Task: estimate the r2SCAN shifted to the HSE06 gap result for Lu₃CuO₆ (No. 2).
Answer: RI (long-wavelength limit) 2.28, high-frequency dielectric constant ε_∞ 5.20, index of refraction at 589 nm 2.54, optical anisotropy Δn in the long-wavelength limit 0.456, Δn(589 nm) 0.694 and threshold energy for direct absorption of 1 per micrometer 2.36 eV

Q: What does r2SCAN+rVV10 shifted to the HSE06 gap give for CsLaBeSe₃ (No. 63)?
A: The RI (long-wavelength limit) is 2.22, the high-frequency dielectric constant ε_∞ is 4.91, the index of refraction at 589 nm is 2.33, the optical anisotropy Δn in the long-wavelength limit is 0.124, the Δn(589 nm) is 0.157 and the V-number is 13.

Q: What does r2SCAN+rVV10 shifted to the HSE06 gap give for Sr2AuAs (R-3m)?
A: The RI (long-wavelength limit) is 3.23, the high-frequency dielectric constant ε_∞ is 10.4, the index of refraction at 589 nm is 3.82, the optical anisotropy Δn in the long-wavelength limit is 0.548, the Δn(589 nm) is 0.162 and the threshold energy for direct absorption of 1 per micrometer is 0.96 eV.

Task: estimate the r2SCAN shifted to the HSE06 gap result for SrPbF₄ (No. 123).
Answer: RI (long-wavelength limit) 1.64, high-frequency dielectric constant ε_∞ 2.70, index of refraction at 589 nm 1.66, optical anisotropy Δn in the long-wavelength limit 0.001, Δn(589 nm) 0.002 and V-number 47

Q: What does r2SCAN+U shifted to the HSE06 gap give for MnTiO4 (P2/c)?
A: The RI (long-wavelength limit) is 2.60, the high-frequency dielectric constant ε_∞ is 6.78, the index of refraction at 589 nm is 2.79, the optical anisotropy Δn in the long-wavelength limit is 0.132, the Δn(589 nm) is 0.169 and the V-number is 10.

Q: What does r2SCAN shifted to the HSE06 gap give for SrSnF6 (P312)?
A: The RI (long-wavelength limit) is 1.40, the high-frequency dielectric constant ε_∞ is 1.96, the index of refraction at 589 nm is 1.41, the optical anisotropy Δn in the long-wavelength limit is 0.010, the Δn(589 nm) is 0.010 and the V-number is 93.

Q: What does r2SCAN shifted to the HSE06 gap give for In₂P₂O₇ (No. 14)?
A: The RI (long-wavelength limit) is 1.76, the high-frequency dielectric constant ε_∞ is 3.11, the index of refraction at 589 nm is 1.80, the optical anisotropy Δn in the long-wavelength limit is 0.003, the Δn(589 nm) is 0.004 and the V-number is 30.

Task: estimate the r2SCAN+U+rVV10 shifted to the HSE06 gap result for PbMnInBr₅ (No. 15).
Answer: RI (long-wavelength limit) 2.04, high-frequency dielectric constant ε_∞ 4.18, index of refraction at 589 nm 2.14, optical anisotropy Δn in the long-wavelength limit 0.067, Δn(589 nm) 0.080 and V-number 15

Task: estimate the r2SCAN+U shifted to the HSE06 gap result for CeSc(BO₃)₂ (No. 148).
Answer: RI (long-wavelength limit) 1.75, high-frequency dielectric constant ε_∞ 3.05, index of refraction at 589 nm 1.76, optical anisotropy Δn in the long-wavelength limit 0.054, Δn(589 nm) 0.056 and V-number 67

Task: estimate the r2SCAN+rVV10 shifted to the HSE06 gap result for BaCaS2 (R-3m).
Answer: RI (long-wavelength limit) 2.14, high-frequency dielectric constant ε_∞ 4.57, index of refraction at 589 nm 2.23, optical anisotropy Δn in the long-wavelength limit 0.013, Δn(589 nm) 0.020 and V-number 16

Q: What does r2SCAN shifted to the HSE06 gap give for KBa₂RhH₈ (No. 164)?
A: The RI (long-wavelength limit) is 2.00, the high-frequency dielectric constant ε_∞ is 4.00, the index of refraction at 589 nm is 2.09, the optical anisotropy Δn in the long-wavelength limit is 0.011, the Δn(589 nm) is 0.023 and the V-number is 15.

Q: What does r2SCAN shifted to the HSE06 gap give for RbTl₂PaF₈ (No. 119)?
A: The RI (long-wavelength limit) is 1.67, the high-frequency dielectric constant ε_∞ is 2.78, the index of refraction at 589 nm is 1.70, the optical anisotropy Δn in the long-wavelength limit is 0.005, the Δn(589 nm) is 0.006 and the V-number is 33.